GeV4Se8 (space group Imm2, no. 44); r²SCAN; unit cell volume (26 atoms) 560.8 Å³
K2SiO3 (space group Cmcm, no. 63); r²SCAN; unit cell volume 336.6 Å³; number of formula units Z 4
Ti2Ge (space group P-62m, no. 189); GGA-PBEsol; unit cell volume 142.8 Å³; number of atoms in the cell 9
Ga2Ge2O7 (space group C2/m, no. 12); HSE06; unit cell volume (Z = 2) 247.6 Å³; volume per atom 11.25 Å³
Mn7SF12 (space group P1); r2SCAN+U+rVV10; unit cell volume 274.2 Å³; number of formula units Z 1
W4S7Te (space group Cm); PET-MAD-S 1.6+D3(BJ) (machine-learned potential); unit cell volume 457.5 Å³; number of atoms in the cell 24
KSr2Cu (space group P-3m1, no. 164); GGA-PBEsol; unit cell volume (Z = 2) 354.5 Å³
CsYCd2Te4 (space group C2/m, no. 12); r2SCAN+rVV10; unit cell volume (Z = 2) 593.1 Å³; volume per atom 37.07 Å³
Na2HgCl4 (space group Cmmm, no. 65); r2SCAN+rVV10; unit cell volume 341.5 Å³; number of atoms in the cell 14
Ta3Mo (space group P4/mmm); AM05; unit cell volume (4 atoms) 67.91 Å³
Nb8Ni (space group I4/mmm); r²SCAN; unit cell volume (18 atoms) 309.9 Å³
Y3AlGeO8 (space group Cm, no. 8); r²SCAN; unit cell volume 337.9 Å³; number of atoms in the cell 26
WTiSi2C4 (space group P3m1); SG4; unit cell volume (8 atoms) 92.06 Å³
YZrGe (space group P4/nmm); r²SCAN; unit cell volume (6 atoms) 139.3 Å³
OsSnTe (space group Pmn21, no. 31); GGA-PBEsol; unit cell volume 130.1 Å³; number of atoms in the cell 6; volume per atom 21.68 Å³
CsRbV2N4 (space group F-43m); HSE12s; unit cell volume 550.4 Å³; number of formula units Z 4; volume per atom 17.20 Å³
Ti4N5 (space group P-1, no. 2); r²SCAN; unit cell volume (18 atoms) 184.5 Å³; volume per atom 10.25 Å³
YScCu2Ga (space group P42/mnm); r²SCAN; unit cell volume 366.6 Å³; number of formula units Z 4
YCo2In (space group Pmma, no. 51); r²SCAN; unit cell volume (8 atoms) 145.2 Å³
TaW2 (space group P63/mmc, no. 194); GGA-PBEsol; unit cell volume (12 atoms) 204.7 Å³
Sc3PbC (space group Pm-3m); r²SCAN; unit cell volume 94.30 Å³; number of formula units Z 1
NaTaWH6 (space group F-43m, no. 216); r²SCAN; unit cell volume (Z = 4) 290.2 Å³
NbPd2Al (space group P4/mmm, no. 123); OFR2; unit cell volume 59.49 Å³; number of atoms in the cell 4
Y2Ni3RhB4C2 (space group C222); MACE-MPA-0 (machine-learned potential); unit cell volume 271.1 Å³; number of atoms in the cell 24